{"compound": "GdMnCl6", "space_group": "C2", "method": "r2SCAN+U+rVV10", "ΔE_f [eV atom⁻¹]": -1.87}
{"compound": "α-tin monosulfide", "expt.": "formation enthalpy -100 kJ/mol, or -0.5182 eV/atom (298 K)", "method": "r2SCAN+rVV10", "ΔE_f [eV atom⁻¹]": -0.51}
{"compound": "Pb2HgSnTe4", "space_group": "P4mm", "method": "PET-OMat-S (machine-learned potential)", "ΔE_f [eV atom⁻¹]": -0.26}
{"compound": "K2ScSbTe4", "space_group": "P2/m", "method": "SevenNet-0+D3(BJ) (machine-learned potential)", "ΔE_f [eV atom⁻¹]": -0.91}